DFT results

P-type carriers in CsCeCuS3 (Cmcm) was studied in r2SCAN with spin–orbit coupling (remark: The undoped crystal's own electrons and holes change the coefficient by 10 μV/K or more up to 10¹⁸ per cm³ at 600 K and up to 10¹⁹ at 900 K, and the second set's often at heavier doping and lower temperature too. Those values hang on the gap, and on giving electrons and holes the same relaxation time. r2SCAN usually makes a gap too narrow), where its Seebeck coefficient S at T = 600 K and doping concentration 1e+18 cm⁻³ equals 636 μV/K, its Seebeck coefficient S at T = 600 K and doping concentration 1e+19 cm⁻³ equals 515 μV/K, its Seebeck coefficient S at T = 600 K and doping concentration 1e+20 cm⁻³ equals 323 μV/K and its Seebeck coefficient S at T = 600 K and doping concentration 1e+21 cm⁻³ equals 152 μV/K. Within r2SCAN with spin–orbit coupling, n-type carriers in Cu2HgGeTeSe3 (Cm) (remark: The undoped crystal's own electrons and holes change the coefficient by 10 μV/K or more up to 10¹⁹ per cm³ at 300 K, up to 10¹⁹ at 600 K and up to 10²⁰ at 900 K, and the second set's often at heavier doping and lower temperature too. Those values hang on the overlap, and on giving electrons and holes the same relaxation time. r2SCAN can close a real gap. HSE06 gives these bands a gap of 0.38 eV) is found to have a Seebeck coefficient S at T = 600 K and doping concentration 1e+18 cm⁻³ of -55 μV/K, a Seebeck coefficient S at T = 600 K and doping concentration 1e+19 cm⁻³ of -75 μV/K and a Seebeck coefficient S at T = 600 K and doping concentration 1e+20 cm⁻³ of -86 μV/K. N-type carriers in K2H7P3O9 (P-1) was studied in HSE06 with spin–orbit coupling, where its Seebeck coefficient S at T = 600 K and doping concentration 1e+18 cm⁻³ equals -716 μV/K, its Seebeck coefficient S at T = 600 K and doping concentration 1e+19 cm⁻³ equals -518 μV/K, its Seebeck coefficient S at T = 600 K and doping concentration 1e+20 cm⁻³ equals -318 μV/K and its Seebeck coefficient S at T = 600 K and doping concentration 1e+21 cm⁻³ equals -113 μV/K. Holes in Cd3ZnO4 (Pmn21) was studied in HSE06 with spin–orbit coupling, where its Seebeck coefficient S at T = 600 K and doping concentration 1e+18 cm⁻³ equals 722 μV/K, its Seebeck coefficient S at T = 600 K and doping concentration 1e+19 cm⁻³ equals 524 μV/K, its Seebeck coefficient S at T = 600 K and doping concentration 1e+20 cm⁻³ equals 329 μV/K and its Seebeck coefficient S at T = 600 K and doping concentration 1e+21 cm⁻³ equals 155 μV/K. Within r2SCAN with spin–orbit coupling, n-type carriers in RhAs2 (rhodium diarsenide) (P21/c) (remark: The undoped crystal's own electrons and holes change the coefficient by 10 μV/K or more up to 10¹⁹ per cm³ at 600 K and up to 10²⁰ at 900 K, and the second set's often at heavier doping and lower temperature too. Those values, of which some even have their sign reversed, hang on the gap, and on giving electrons and holes the same relaxation time. r2SCAN usually makes a gap too narrow. HSE06 gives these bands a gap of 0.68 eV) is found to have a Seebeck coefficient S at T = 600 K and doping concentration 1e+18 cm⁻³ of -58 μV/K, a Seebeck coefficient S at T = 600 K and doping concentration 1e+19 cm⁻³ of -442 μV/K, a Seebeck coefficient S at T = 600 K and doping concentration 1e+20 cm⁻³ of -319 μV/K and a Seebeck coefficient S at T = 600 K and doping concentration 1e+21 cm⁻³ of -162 μV/K. Within HSE06 with spin–orbit coupling, n-type carriers in Ba3WO6 (tribarium tungstate) (C2/m) is found to have a Seebeck coefficient S at T = 600 K and doping concentration 1e+18 cm⁻³ of -594 μV/K, a Seebeck coefficient S at T = 600 K and doping concentration 1e+19 cm⁻³ of -398 μV/K, a Seebeck coefficient S at T = 600 K and doping concentration 1e+20 cm⁻³ of -220 μV/K and a Seebeck coefficient S at T = 600 K and doping concentration 1e+21 cm⁻³ of -101 μV/K. N-type carriers in ThAl4C4 (I4/m) was studied in r2SCAN with spin–orbit coupling (remark: The undoped crystal's own electrons and holes change the coefficient by 10 μV/K or more up to 10¹⁹ per cm³ at 300 K, up to 10²⁰ at 600 K and up to 10²⁰ at 900 K, and the second set's often at heavier doping and lower temperature too. Those values hang on the gap, and on giving electrons and holes the same relaxation time. r2SCAN usually makes a gap too narrow. HSE06 gives these bands a gap of 0.35 eV), where its Seebeck coefficient S at T = 600 K and doping concentration 1e+18 cm⁻³ equals -93 μV/K, its Seebeck coefficient S at T = 600 K and doping concentration 1e+19 cm⁻³ equals -124 μV/K, its Seebeck coefficient S at T = 600 K and doping concentration 1e+20 cm⁻³ equals -192 μV/K and its Seebeck coefficient S at T = 600 K and doping concentration 1e+21 cm⁻³ equals -55 μV/K. Within r2SCAN with spin–orbit coupling, n-type carriers in SrGa2(P2O7)2 (P-1) is found to have a Seebeck coefficient S at T = 600 K and doping concentration 1e+18 cm⁻³ of -496 μV/K, a Seebeck coefficient S at T = 600 K and doping concentration 1e+19 cm⁻³ of -300 μV/K and a Seebeck coefficient S at T = 600 K and doping concentration 1e+20 cm⁻³ of -126 μV/K. Within r2SCAN with spin–orbit coupling, p-type carriers in LaAlTe2 (Pm) (remark: The undoped crystal's own electrons and holes change the coefficient by 10 μV/K or more up to 10¹⁸ per cm³ at 600 K and up to 10¹⁹ at 900 K, and the second set's often at heavier doping and lower temperature too. Those values hang on the gap, and on giving electrons and holes the same relaxation time. r2SCAN usually makes a gap too narrow. HSE06 gives these bands a gap of 0.56 eV) is found to have a Seebeck coefficient S at T = 600 K and doping concentration 1e+18 cm⁻³ of 410 μV/K, a Seebeck coefficient S at T = 600 K and doping concentration 1e+19 cm⁻³ of 267 μV/K, a Seebeck coefficient S at T = 600 K and doping concentration 1e+20 cm⁻³ of 122 μV/K and a Seebeck coefficient S at T = 600 K and doping concentration 1e+21 cm⁻³ of 69 μV/K. Within HSE06 with spin–orbit coupling, p-type carriers in BaAg2SnSe4 (I222) is found to have a Seebeck coefficient S at T = 600 K and doping concentration 1e+18 cm⁻³ of 459 μV/K, a Seebeck coefficient S at T = 600 K and doping concentration 1e+19 cm⁻³ of 265 μV/K and a Seebeck coefficient S at T = 600 K and doping concentration 1e+20 cm⁻³ of 102 μV/K. P-type carriers in c-trizirconium tetranitride was studied in HSE06 with spin–orbit coupling, where its Seebeck coefficient S at T = 600 K and doping concentration 1e+18 cm⁻³ equals 632 μV/K, its Seebeck coefficient S at T = 600 K and doping concentration 1e+19 cm⁻³ equals 435 μV/K, its Seebeck coefficient S at T = 600 K and doping concentration 1e+20 cm⁻³ equals 246 μV/K and its Seebeck coefficient S at T = 600 K and doping concentration 1e+21 cm⁻³ equals 95 μV/K. N-type carriers in Sr8Cu3In4N5 (Immm) was studied in r2SCAN with spin–orbit coupling (remark: The undoped crystal's own electrons and holes change the coefficient by 10 μV/K or more up to 10²¹ per cm³ at 300 K, up to 10²¹ at 600 K and up to 10²¹ at 900 K, and the second set's often at heavier doping and lower temperature too. Those values, of which some even have their sign reversed, hang on the overlap, and on giving electrons and holes the same relaxation time. r2SCAN can close a real gap), where its Seebeck coefficient S at T = 600 K and doping concentration 1e+18 cm⁻³ equals -2 μV/K, its Seebeck coefficient S at T = 600 K and doping concentration 1e+19 cm⁻³ equals -2 μV/K, its Seebeck coefficient S at T = 600 K and doping concentration 1e+20 cm⁻³ equals -4 μV/K and its Seebeck coefficient S at T = 600 K and doping concentration 1e+21 cm⁻³ equals 14 μV/K.